trigonal ordered ZnTe₀.₈Se₀.₂ [P3m1], antimony on the tellurium site by the study of a defect (r2SCAN+rVV10, along one configuration coordinate) => defect's Huang-Rhys factor 14.0, room-temperature width of the acceptor's emission band 0.30 eV
triclinic C₆H₈O₂N₂S [P-1], phosphorus on the sulfur site by the study of a defect (r2SCAN+rVV10, along one configuration coordinate) => defect's Huang-Rhys factor 1.9, room-temperature width of the acceptor's emission band 0.51 eV